| formula | space group | case | method | remark | result | lab value |
|---|---|---|---|---|---|---|
| Tl4CaCdO8 | R3m | - | hybrid DFT (HSE06) | - | calculated smallest valence-to-conduction band separation at the same k-point 0.45 eV; calculated band-gap energy (incl. SOC) 0.43 eV; calculated direct band gap with SOC 0.43 eV | - |
| RbBiGeS4 | P2_1/c | structure from r2SCAN with the rVV10 vdW correction | B3LYP | - | calculated smallest valence-to-conduction band separation at the same k-point 3.10 eV | - |
| RbKCdPb | Ama2 | - | hybrid DFT (HSE06) | - | calculated smallest valence-to-conduction band separation at the same k-point 0.60 eV; calculated band-gap energy (incl. SOC) 0.38 eV; calculated direct band gap with SOC 0.67 eV | - |
| Na4FeO3 | P2_1/c | - | r²SCAN+U | - | calculated smallest valence-to-conduction band separation at the same k-point 1.97 eV | - |
| Tl2RhF6 | P-3m1 | - | hybrid DFT (HSE06) | - | calculated smallest valence-to-conduction band separation at the same k-point 1.84 eV | - |
| Ba2Ce3Se8 | C2/m | - | hybrid DFT (HSE06) | - | calculated smallest valence-to-conduction band separation at the same k-point 1.87 eV; calculated band-gap energy (incl. SOC) 1.73 eV | - |
| MnSO4·H2O | C2/c | - | hybrid DFT (HSE06) | - | calculated smallest valence-to-conduction band separation at the same k-point 5.70 eV | - |
| BaCaPuO6 | P-31c | - | hybrid DFT (HSE06) | - | calculated smallest valence-to-conduction band separation at the same k-point 2.47 eV; calculated band-gap energy (incl. SOC) 2.03 eV; calculated direct band gap with SOC 2.03 eV | - |
| MgCd(SeO3)2 | R3 | spin-unpolarized | r²SCAN+U | - | calculated smallest valence-to-conduction band separation at the same k-point 3.07 eV | - |
| NaNpF5 | C2/c | - | hybrid DFT (HSE06) | - | calculated smallest valence-to-conduction band separation at the same k-point 4.06 eV | - |
| CaCo3Si4O12 | P1 | - | hybrid DFT (HSE06) | - | calculated smallest valence-to-conduction band separation at the same k-point 4.03 eV | - |
| BaH2SiP4O14 | P-1 | - | hybrid DFT (HSE06) | - | calculated smallest valence-to-conduction band separation at the same k-point 7.86 eV; calculated band-gap energy (incl. SOC) 7.86 eV | - |
| Pb2O3 | P21/c | on the r2SCAN structure | G0W0@r²SCAN, plus r²SCAN's shift by spin-orbit coupling | - | calculated smallest valence-to-conduction band separation at the same k-point 2.29 eV | - |
| Li2CaHfF8 | I-4 | - | GW (G0W0@r²SCAN) | - | calculated smallest valence-to-conduction band separation at the same k-point 12.07 eV; VBM quasiparticle weight Z 0.81; Z factor at the conduction band edge 0.85; calculated band-gap energy (incl. SOC) 12.01 eV; calculated direct band gap with SOC 12.05 eV | - |
| Cs2Hg6S7 | P42nm | - | DFT-PBE | - | calculated smallest valence-to-conduction band separation at the same k-point 0.61 eV | band gap 1.64 eV (direct) |
| C12H15BrN2O2 | P2_1/m | - | hybrid DFT (HSE06) | - | calculated smallest valence-to-conduction band separation at the same k-point 4.18 eV; calculated band-gap energy (incl. SOC) 4.18 eV | - |
| Ca2MnN3 | C2/c | - | DFT (r2SCAN) | - | calculated smallest valence-to-conduction band separation at the same k-point 0.53 eV | - |
| KGa2PaBr8 | P2/m | - | hybrid DFT (HSE06) | - | calculated smallest valence-to-conduction band separation at the same k-point 1.65 eV; calculated band-gap energy (incl. SOC) 1.45 eV; calculated direct band gap with SOC 1.47 eV | - |
| azane | P2_13 | - | r²SCAN+rVV10 | - | calculated smallest valence-to-conduction band separation at the same k-point 5.06 eV | - |
| HfSi2O6 | C2/c | - | hybrid DFT (HSE06) | - | calculated smallest valence-to-conduction band separation at the same k-point 7.48 eV; calculated density 4.78 g/cm3; E_compound − E_competing phases 44 meV per atom | - |
| VF2 | Pbcn | - | hybrid DFT (HSE06) | - | calculated smallest valence-to-conduction band separation at the same k-point 3.87 eV; calculated density 3.99 g/cm3; E_compound − E_competing phases 13 meV per atom | VF2 (tetragonal, P42/mnm): density 3960 kg/m³ |
| InF2 | C2/c | - | DFT (r2SCAN) | - | calculated smallest valence-to-conduction band separation at the same k-point 1.37 eV | - |
| CaPbGeO5 | C2/c | - | hybrid DFT (HSE06) | - | calculated smallest valence-to-conduction band separation at the same k-point 3.17 eV; calculated band-gap energy (incl. SOC) 2.96 eV; calculated direct band gap with SOC 3.19 eV | - |
| Mg4VO5 | I4/m | - | hybrid DFT (HSE06) | - | calculated smallest valence-to-conduction band separation at the same k-point 3.25 eV | - |
| Eu2TmTaO6 | C2/m | - | DFT (r2SCAN) | 4f levels left out | calculated smallest valence-to-conduction band separation at the same k-point 0.24 eV | - |
| C24H10N2Na2O18Zn4 | C2/m | - | hybrid DFT (HSE06) | - | calculated smallest valence-to-conduction band separation at the same k-point 4.44 eV; calculated band-gap energy (incl. SOC) 4.38 eV | - |
| TlFeNpO6 | P-31c | - | hybrid DFT (HSE06) | - | calculated smallest valence-to-conduction band separation at the same k-point 2.53 eV | - |
| TlCdRhCl6 | P312 | - | r²SCAN+rVV10 | - | calculated smallest valence-to-conduction band separation at the same k-point 2.07 eV; calculated band-gap energy (incl. SOC) 1.73 eV | - |
| C15H17F2NO2 | P2_1 | - | hybrid DFT (HSE06) | - | calculated smallest valence-to-conduction band separation at the same k-point 3.76 eV; calculated band-gap energy (incl. SOC) 3.76 eV | - |
| Bi6CoO8(SO4)2 | C2 | - | hybrid DFT (HSE06) | - | calculated smallest valence-to-conduction band separation at the same k-point 3.61 eV; calculated band-gap energy (incl. SOC) 3.20 eV | - |
| MgCr2Se4 | C2/m | - | hybrid DFT (HSE06) | - | calculated smallest valence-to-conduction band separation at the same k-point 1.59 eV | - |
| Li2CeAcSe4 | P2/m | - | hybrid DFT (HSE06) | - | calculated smallest valence-to-conduction band separation at the same k-point 2.50 eV | - |